Calculated properties

According to HSE, RbOH·H$_{2}$O [No. 14] has a computed minimum direct band gap of 6.08 eV and a computed band-gap energy (incl. SOC) of 6.05 eV.
At the HSE level, BeZnTe2 [P-4m2] shows a computed E$_{gap}$ of 2.6 eV.
At the r²SCAN level, InNpO$_{8}$Pb$_{2}$ [No. 65] shows a total DOS at the Fermi energy calculated with SOC of 0.14 per eV per atom.
At the r²SCAN level, MnPt6Au [P4/mmm] shows an EFG tensor eigenvalue V$_{zz}$ for Mn of -0.62 ×10²¹ V/m², a Mn quadrupolar asymmetry parameter η$_{Q}$ of 0.00, a Mn quadrupolar coupling magnitude of 4.98 MHz and a highest-frequency Mn NQR line of 1.49 MHz.
At the r2SCAN+rVV10 with HSE06 band edges level, a vertical tin disulfide/Mo$_{0.75}$W$_{0.25}$S$_{2}$ heterostructure of monolayers (remark: this method failed a lab check: barrier for holes) shows a valence band offset E$_{v}$(Mo$_{0.75}$W$_{0.25}$S$_{2}$) − E$_{v}$(SnS$_{2}$) of 1.231 eV.
According to r²SCAN, Co$_{8}$CrMn$_{7}$S$_{16}$ [No. 81] has a computed E$_{gap}$ of 0.2 eV.
According to r²SCAN, YIrZn4 [F-43m] has a density of states effective mass for electrons of 3.5 m0, a conduction band effective density of states N$_{c}$ at 300 K of 1.6e+20 per cm³, a ΔE to next CB of 0.36 eV, a m$_{h}$* of 0.18 m0, a density-of-states mass m$_{d}$* for holes of 0.63 m0 and a hole effective density of states (Nv) at 300 K of 1.2e+19 per cm³.
According to r²SCAN, HfRu4Zn2Ge [P4/mmm] has a number of 5d electrons per hafnium atom in filled states of 3.0, a band center ε_5d − E$_{F}$ of occupied Hf states of -2.59 eV, a number of 4d electrons per ruthenium atom in filled states of 7.6, a band center ε_4d − E$_{F}$ of occupied Ru states of -2.09 eV, a number of 3d electrons per zinc atom in filled states of 9.9 and a band center ε_3d − E$_{F}$ of occupied Zn states of -6.97 eV.
According to r2SCAN+rVV10, C$_{7}$H$_{14}$N$_{4}$O$_{3}$ [No. 2] has a density of states effective mass for electrons of 3.4 m0, a conduction band effective density of states N$_{c}$ at 300 K of 1.6e+20 per cm³, a ΔE to next CB of 0.26 eV, a m$_{h}$* of 9.2 m0, a density-of-states mass m$_{d}$* for holes of 10 m0 and a hole effective density of states (Nv) at 300 K of 8.4e+20 per cm³.
According to r²SCAN, caesium praseodymium sulfate [Pnna] (temperature: 300 K) has a median mean free path (MFP) of heat-conducting phonons of 8.9 nm, a v$_{median}$ of heat-carrying phonons of 1.6 km s⁻¹ and a median lifetime of heat-carrying phonons of 5.3 ps.
At the HSE level, N on S's site in Cu2HfTe2S [C2/m] shows a (0/-) acceptor level above the valence band of 0.02 eV and a (0/-) acceptor level below the conduction band of 0.38 eV.
At the GGA-PBEsol level, ordered CdPbSe$_{1.5}$Te$_{0.5}$ [No. 156] (on the lattice of Cd2Hg2Se3Te) shows a computed smallest valence-to-conduction band gap at the same k-point of 1.187 eV.
According to r2SCAN with HSE06 band edges, a Zn self-interstitial in O$_{4}$Sc$_{2}$Zn [No. 227] (remark: further charges may be stable) has a (2+/0) transition level above the valence band of 4.38 eV and a (2+/0) transition level below the conduction band of 0.50 eV.
According to r²SCAN, Ra(IO3)2 [C2/c] has an energy above the convex hull of 0.0 meV per atom, a cohesive energy (E$_{coh}$) of 3.45 eV per atom, a ρ of 5.46 g/cm³ and a DFT+SOC formation energy of -1.096 eV per atom. Measurements on Ra(IO3)2 (phase not stated) find a formation enthalpy of -245.4 kcal/mol (single crystal, 298 K).
At the r²SCAN level, half-Heusler ScNiSb [F-43m] shows a mean Sc Bader volume of 11.2 Å³, a mean Ni Bader volume of 16.6 Å³ and a mean Sb Bader volume of 28.3 Å³.
According to r2SCAN shifted to the HSE06 gap, MgS$_{5}$SnSr$_{2}$ [No. 36] has a long-wavelength index of refraction of 2.31, an optical dielectric constant of 5.36, a refractive index at 589 nm of 2.46, an optical birefringence (λ → ∞) of 0.123, an optical anisotropy Δn (589 nm) of 0.152 and a direct absorption onset at α = 1 μm⁻¹ of 1.78 eV.
According to r²SCAN, an Ag$_{2}$GeInSr(011) slab [No. 44] (terminated by a half layer of Sr over Ag) has a workfunction of 2.6 eV.
According to r²SCAN, BaAgP3O9 [P212121] (remark: without LO-TO splitting) has a highest optical phonon frequency at Γ of 1275 cm^-1.
According to r2SCAN-L, a neutral vanadium vacancy in Cr$_{2}$VW [No. 123] (32-atom cell, from the pure elements) (remark: doubtful: it includes the strain energy of another functional's geometry) has a formation energy of 4.5 eV.
According to r2SCAN+rVV10, As$_{4}$Ba$_{3}$Si$_{2}$ [No. 15] has a density of states effective mass for electrons of 0.31 m0, a conduction band effective density of states N$_{c}$ at 300 K of 4.3e+18 per cm³, a ΔE to next CB of 0.82 eV, a m$_{h}$* of 0.81 m0, a density-of-states mass m$_{d}$* for holes of 2.0 m0 and a hole effective density of states (Nv) at 300 K of 7.2e+19 per cm³.
According to r²SCAN, Ca$_{2}$K$_{2}$O$_{7}$Si$_{2}$ [No. 162] has a magnetic moment of 0.0 μB/atom.
According to HSE, the (010) surface of Hf4Zr2CN5 [C2/m] (9.6 Å film) has a computed E$_{gap}$ of 0.0 eV.
According to HSE, Cl incorporated on the O sublattice adjacent to Mg incorporated on the Zn sublattice in OZn has a complex binding energy (($\mathrm{Cl_{O}}$–$\mathrm{Mg_{Zn}}$)$^{+}$ formed from $\mathrm{Cl_{O}}^{+}$ + $\mathrm{Mg_{Zn}}^{0}$, positive = bound) of -0.12 eV.
According to r2SCAN+rVV10, Cd(CH$_{4}$N$_{2}$S)$_{2}$(SCN)$_{2}$ [No. 2] has a B$_{0}$ of 21 GPa.
According to r²SCAN, Ra2AsI [R-3m] (-3% uniaxial strain along [11-20]) has a mean strain normal to the load axis of 0.886 %.
According to r2SCAN+rVV10, GdYPBr2 [P3m1] has a formation energy from the elements of -2.0 eV per atom.
According to r2SCAN+rVV10, C$_{22}$H$_{28}$N$_{2}$O$_{2}$S$_{2}$ [No. 5] has an electron effective mass of 1.90 m0.
According to HSE, Sc4SnSe3 [I4/mmm] has a computed E$_{gap}$ of 0.0 eV.
At the r²SCAN level, MnIr3 [Pmm2] shows a ρλ product along the least favorable axis of 15.2 ×10⁻¹⁶ Ω m².
According to WC, HgMn$_{4}$SeTe$_{4}$ [No. 82] (remark: not the ground state) has a magnetic moment of 2.0 μB/atom.
According to r²SCAN, V6AlP [Pm-3] (remark: metallic, and in good metals electrons carry most of the heat) has a K/G of 2.22, a longitudinal sound velocity of 7.27 km s⁻¹, a transverse sound velocity of 3.86 km s⁻¹, an average sound velocity of 4.31 km s⁻¹, a θ$_{Debye}$ of 547 K and a lower limit of lattice thermal conductivity of 1.5 W/(m K).
At the r2SCAN+rVV10 level, GaPoI [Pnnm] shows a computed minimum direct band gap of 1.49 eV and a computed band-gap energy (incl. SOC) of 0.92 eV.